When ordered ZnSe₀.₅S₀.₅ (#115) is calculated with harmonic phonons in HSE06 (as a correction to r2SCAN's), the vibrational entropy at 298 K by HSE06 is 65.6 J/(mol K), the harmonic heat capacity at 298 K by HSE06 is 46.2 J/(mol K), the ratio of the lowest phonon gap's upper edge to its lower (1 if there is no gap) by HSE06 is 1.1, the highest phonon at Γ without the LO shift by HSE06 is 282 cm⁻¹, the most imaginary phonon (negative, or 0 if there is none) by HSE06 is 0 cm⁻¹ and the lowest optical phonon at Γ (negative if imaginary) by HSE06 is 83 cm⁻¹.
We ran PBEsol+DMFT on Mo₃VSe₃Te₅ (#156) (P = 3 GPa) and found that its electronic heat capacity coefficient γ is 21.73 mJ/(mol K²).
When niobium nickel carbide (Nb₄NiC₂) (#63) is calculated with r²SCAN, the energy above hull is 21 meV/atom, the cohesive energy is 7.04 eV/atom, the states at Fermi level is 0.59 per eV per atom, the unenhanced Sommerfeld coefficient is 9.73 mJ/(mol K²) and the density is 8.02 g/cm³.
When magnesium scandium chromium sulfide (MgScCrS₄) (#74) is calculated with r²SCAN, the isochoric heat capacity (50 K) is 23.1 J/(mol K), the isochoric heat capacity (100 K) is 74.9 J/(mol K), the isochoric heat capacity (200 K) is 134.4 J/(mol K), the isochoric heat capacity (298 K) is 154.0 J/(mol K), the isochoric heat capacity (600 K) is 169.4 J/(mol K) and the isochoric heat capacity (1000 K) is 172.9 J/(mol K).
We ran r2SCAN+U on SmMn(SeO₃)₂Cl (#2) and found that its vibrational entropy (50 K) is 26 J/(mol K), its vibrational entropy (100 K) is 84 J/(mol K), its vibrational entropy (200 K) is 188 J/(mol K), its vibrational entropy (298 K) is 268 J/(mol K), its vibrational entropy (600 K) is 436 J/(mol K) and its vibrational entropy (1000 K) is 570 J/(mol K).
We ran r²SCAN on TiPt9Ga2 (P4/mmm) and found that its energy above hull is 1 meV/atom, its cohesive energy is 5.77 eV/atom, its states at Fermi level is 0.58 per eV per atom, its unenhanced Sommerfeld coefficient is 16.4 mJ/(mol K²), its density is 17.96 g/cm³ and its formation energy with spin-orbit coupling is -0.615 eV/atom.
When SrCa₂Ga₃ intermetallic (#65) is calculated with r²SCAN, the energy above hull is 91 meV/atom, the cohesive energy is 2.85 eV/atom, the states at Fermi level is 0.47 per eV per atom, the unenhanced Sommerfeld coefficient is 6.66 mJ/(mol K²) and the density is 4.02 g/cm³.
When ZrTiMn₂Co₂ intermetallic (#20) is calculated with PBEsol+DMFT, the electronic heat capacity coefficient γ is 47.700 mJ/(mol K²).
We ran PBEsol+DMFT on infinite-layer SrCuO₂ (uniaxial ε_[001] = +1.5%, ε⊥ = 0) and found that its electronic heat capacity coefficient γ is 2.788 mJ/(mol K²).
When BeZnSi₂As₄ (#82) is calculated with r²SCAN, the vibrational entropy (50 K) is 16.8 J/(mol K), the vibrational entropy (100 K) is 60.0 J/(mol K), the vibrational entropy (200 K) is 143.2 J/(mol K), the vibrational entropy (298 K) is 207.2 J/(mol K), the vibrational entropy (600 K) is 335.2 J/(mol K) and the vibrational entropy (1000 K) is 434.4 J/(mol K).
When VMo₃ intermetallic (#225) is calculated with PET-OMAD-S (machine-learned potential), the mean linear thermal expansion coefficient at 300 K is 5.198 10⁻⁶/K, the mean Grüneisen parameter at 300 K is 1.449, the heat capacity at constant pressure at 300 K is 92.28 J/(mol K) and the entropy at 298.15 K is 108.12 J/(mol K).
When MoFeIrSn intermetallic (#160) is calculated with PBEsol+DMFT, the electronic heat capacity coefficient γ is 19.708 mJ/(mol K²).
We ran r²SCAN on CoCu intermetallic (#166) and found that its energy above hull is 70 meV/atom, its cohesive energy is 4.24 eV/atom, its states at Fermi level is 0.46 per eV per atom, its unenhanced Sommerfeld coefficient is 2.18 mJ/(mol K²) and its density is 9.18 g/cm³.
When manganese platinum oxide (MnPt₃O₈) (#166) is calculated with r2SCAN+rVV10, the vibrational entropy (50 K) is 14 J/(mol K), the vibrational entropy (100 K) is 46 J/(mol K), the vibrational entropy (200 K) is 116 J/(mol K), the vibrational entropy (298 K) is 188 J/(mol K), the vibrational entropy (600 K) is 359 J/(mol K) and the vibrational entropy (1000 K) is 503 J/(mol K).
When MnPd6Sb (P4/mmm) is calculated with r²SCAN, the energy above hull is 8 meV/atom, the cohesive energy is 4.18 eV/atom, the states at Fermi level is 0.49 per eV per atom, the unenhanced Sommerfeld coefficient is 9.28 mJ/(mol K²), the density is 10.89 g/cm³ and the formation energy with spin-orbit coupling is -0.381 eV/atom.
When ordered SrGe₀.₅Si₀.₅ (#11) is calculated with r²SCAN, the energy above hull is 6 meV/atom, the cohesive energy is 3.66 eV/atom, the states at Fermi level is 0.28 per eV per atom, the unenhanced Sommerfeld coefficient is 1.30 mJ/(mol K²) and the density is 4.06 g/cm³.